crystal, symmetry, theory, result, experiment
Fe2PdPt4Cu, P4mm, r²SCAN, energy above the convex hull 49 meV per atom; atomisation energy per atom 5.25 eV per atom; N(E_F) 0.72 per eV per atom; bare linear specific-heat coefficient γ_b 13.68 mJ/(mol K²); ρ_calc 15.63 g cm⁻³; spin-orbit-corrected formation energy per atom -0.232 eV per atom, -
La2Rh3Ni, R-3m, PBEsol+DMFT, Sommerfeld coefficient 10.596 mJ/(mol K²), -
TiSnF6, P1, "r²SCAN, harmonic, at constant volume", harmonic vibrational heat capacity at 298 K calculated with r2SCAN 168.8 J/(mol K), -
TiNbCo5Ni intermetallic, Pmm2, PBEsol+DMFT, Sommerfeld coefficient 35.464 mJ/(mol K²), -
BCu2GaS4, I-4, "a learned potential, harmonic, on a structure that the potential relaxed and DFT didn't", "upper-to-lower edge frequency ratio of the lowest phonon band gap (machine-learning potential, 1 if no gap) 1.23; zero-point vibrational energy (ZPVE) from a machine-learning interatomic potential 53.2 meV per atom; vibrational entropy at 298 K from a machine-learning potential 198.4 J/(mol K)", -
Nb2IrPd intermetallic, P4/mmm, r²SCAN, energy above the convex hull 60 meV per atom; atomisation energy per atom 6.47 eV per atom; N(E_F) 0.76 per eV per atom; bare linear specific-heat coefficient γ_b 7.12 mJ/(mol K²); ρ_calc 12.64 g cm⁻³; spin-orbit-corrected formation energy per atom -0.447 eV per atom, -
cobalt copper indium antimonide (CoCuInSb), P2/m, PBEsol+DMFT, Sommerfeld coefficient 6.532 mJ/(mol K²), -
PdAu5, Cmmm, PBEsol+DMFT, Sommerfeld coefficient 4.536 mJ/(mol K²), -
scandium tungsten oxide (Sc2WO6), P42/mnm, r²SCAN, isochoric heat capacity C_V at T = 50 K 18.9 J/(mol K); isochoric heat capacity C_V at T = 100 K 61.2 J/(mol K); isochoric heat capacity C_V at T = 200 K 130.5 J/(mol K); isochoric heat capacity C_V at T = 298 K 168.3 J/(mol K); isochoric heat capacity C_V at T = 600 K 207.0 J/(mol K); isochoric heat capacity C_V at T = 1000 K 217.8 J/(mol K), -
PtCo2Pd intermetallic, P3m1, PBEsol+DMFT, Sommerfeld coefficient 81.12 mJ/(mol K²), -
MgRh6Ga5 intermetallic, Immm, r²SCAN, energy above the convex hull 0.0 meV per atom; atomisation energy per atom 4.82 eV per atom; N(E_F) 0.15 per eV per atom; bare linear specific-heat coefficient γ_b 4.2 mJ/(mol K²); ρ_calc 10.06 g cm⁻³, -
Zr5NiSb3, P63/mcm, r²SCAN, energy above the convex hull 0.0 meV per atom; atomisation energy per atom 5.32 eV per atom; N(E_F) 0.68 per eV per atom; bare linear specific-heat coefficient γ_b 14.49 mJ/(mol K²); ρ_calc 7.86 g cm⁻³; spin-orbit-corrected formation energy per atom -0.796 eV per atom, -
magnesium gallium antimonide (MgGaSb), Pnma, r²SCAN, isochoric heat capacity C_V at T = 50 K 36.6 J/(mol K); isochoric heat capacity C_V at T = 100 K 57.9 J/(mol K); isochoric heat capacity C_V at T = 200 K 69.6 J/(mol K); isochoric heat capacity C_V at T = 298 K 72.3 J/(mol K); isochoric heat capacity C_V at T = 600 K 74.1 J/(mol K); isochoric heat capacity C_V at T = 1000 K 74.7 J/(mol K), -
Mg3Al5, P63/mmc, r²SCAN, energy above the convex hull 88 meV per atom; atomisation energy per atom 2.81 eV per atom; N(E_F) 0.29 per eV per atom; bare linear specific-heat coefficient γ_b 5.44 mJ/(mol K²); ρ_calc 2.20 g cm⁻³, -
Sr3Ir4Zn2 intermetallic, C2/m, r²SCAN, energy above the convex hull 1 meV per atom; atomisation energy per atom 4.47 eV per atom; N(E_F) 0.65 per eV per atom; bare linear specific-heat coefficient γ_b 13.86 mJ/(mol K²); ρ_calc 9.52 g cm⁻³; spin-orbit-corrected formation energy per atom -0.372 eV per atom, -
lanthanum molybdenum nitride (LaMoN2), R-3m, PBEsol+DMFT, Sommerfeld coefficient 5.608 mJ/(mol K²), -
ScRu3Be2Al6 intermetallic, P6/mmm, "r²SCAN, harmonic", upper edge divided by lower edge of the lowest-frequency gap in the r2SCAN phonon spectrum (set to 1 without a gap) 1.08; zero-point energy (ZPE) calculated with r2SCAN 52.0 meV per atom; r2SCAN vibrational entropy at 298 K 270 J/(mol K), -
AsS2Te3Y6, C2/m, r²SCAN+rVV10, energy above the convex hull 31 meV per atom; atomisation energy per atom 5.45 eV per atom; N(E_F) 0.31 per eV per atom; bare linear specific-heat coefficient γ_b 8.9 mJ/(mol K²); ρ_calc 5.75 g cm⁻³; spin-orbit-corrected formation energy per atom -1.882 eV per atom, -
CrNiPd14 intermetallic, Amm2, r²SCAN, energy above the convex hull 32 meV per atom; atomisation energy per atom 4.11 eV per atom; N(E_F) 1.15 per eV per atom; bare linear specific-heat coefficient γ_b 43.4 mJ/(mol K²); ρ_calc 11.28 g cm⁻³, -
MnAu2 intermetallic, I4/mmm, r²SCAN, energy above the convex hull 0.0 meV per atom; atomisation energy per atom 3.66 eV per atom; N(E_F) 0.32 per eV per atom; bare linear specific-heat coefficient γ_b 2.25 mJ/(mol K²); ρ_calc 14.84 g cm⁻³; spin-orbit-corrected formation energy per atom -0.313 eV per atom, "density 15.33 g/cm³ (body-centred tetragonal, powder, Debye-Scherrer X-ray diffraction)"
strontium iron platinum oxide (Sr3Fe2PtO9), P-3m1, r²SCAN+U, energy above the convex hull 24 meV per atom; N(E_F) 0.36 per eV per atom; bare linear specific-heat coefficient γ_b 12.8 mJ/(mol K²); ρ_calc 6.60 g cm⁻³; spin-orbit-corrected formation energy per atom -2.085 eV per atom, -
Mg2Rh3Bi intermetallic, P-3m1, r²SCAN, energy above the convex hull 25 meV per atom; atomisation energy per atom 4.10 eV per atom; N(E_F) 0.39 per eV per atom; bare linear specific-heat coefficient γ_b 5.58 mJ/(mol K²); ρ_calc 9.80 g cm⁻³; spin-orbit-corrected formation energy per atom -0.393 eV per atom, -
barium manganese nitride (BaMn2N3), Cmcm, PBEsol+DMFT, Sommerfeld coefficient 13.272 mJ/(mol K²), -
compound PdAl2, -, r²SCAN, volume change on formation from the elements 9.94 %; heat of formation -184.5 kJ/mol; formation energy relative to competing phases 11.4 kJ/mol; elastic modulus (E) 106 GPa; volume modulus of elasticity 120 GPa; modulus of elasticity in shear 39 GPa, -
AlAsCdS, R3m, PET-OMAD-S (machine-learned potential), lowest optical-branch frequency at the BZ center (negative for an imaginary mode) 51.99 cm^-1; average linear thermal expansion coefficient at 300 K 5.224 ×10⁻⁶ K⁻¹; mode-averaged Grüneisen parameter at T = 300 K 0.626; Cp (300 K) 90.56 J/(mol K); entropy S at T = 298.15 K 126.96 J/(mol K), -
C2CuN3, Cmcm, "r²SCAN+rVV10, harmonic, at constant volume", harmonic vibrational heat capacity at 298 K calculated with r2SCAN 98.4 J/(mol K), -
scandium titanium nitride (Sc2TiN3), P-3m1, PBEsol+DMFT, Sommerfeld coefficient 3.336 mJ/(mol K²), -
RhPd5Pt6, Immm, r²SCAN, energy above the convex hull 9 meV per atom; atomisation energy per atom 5.03 eV per atom; N(E_F) 1.33 per eV per atom; bare linear specific-heat coefficient γ_b 37.6 mJ/(mol K²); ρ_calc 16.62 g cm⁻³; spin-orbit-corrected formation energy per atom -0.035 eV per atom, -
cobalt aluminum silicide (CoAl2Si2), C2/m, r²SCAN, phonon contribution to the entropy (T = 50 K) 3.5 J/(mol K); phonon contribution to the entropy (T = 100 K) 22.0 J/(mol K); phonon contribution to the entropy (T = 200 K) 71.0 J/(mol K); phonon contribution to the entropy (T = 298 K) 111.0 J/(mol K); phonon contribution to the entropy (T = 600 K) 191.5 J/(mol K); phonon contribution to the entropy (T = 1000 K) 253.5 J/(mol K), -
scandium platinum silicide (ScPt5Si), P4/mmm, "r²SCAN, harmonic", upper edge divided by lower edge of the lowest-frequency gap in the r2SCAN phonon spectrum (set to 1 without a gap) 1.09; zero-point energy (ZPE) calculated with r2SCAN 31.0 meV per atom; r2SCAN vibrational entropy at 298 K 240.8 J/(mol K), -
potassium mercury zinc fluoride (KHgZnF6), P-31c, r²SCAN, energy above the convex hull 75 meV per atom; atomisation energy per atom 2.98 eV per atom; N(E_F) 0.49 per eV per atom; bare linear specific-heat coefficient γ_b 10.44 mJ/(mol K²); ρ_calc 4.58 g cm⁻³; spin-orbit-corrected formation energy per atom -2.083 eV per atom, -
strontium nickel arsenide (SrNi4As2), Cmmm, r²SCAN, energy above the convex hull 80 meV per atom; atomisation energy per atom 4.20 eV per atom; N(E_F) 0.90 per eV per atom; bare linear specific-heat coefficient γ_b 14.84 mJ/(mol K²); ρ_calc 6.98 g cm⁻³, -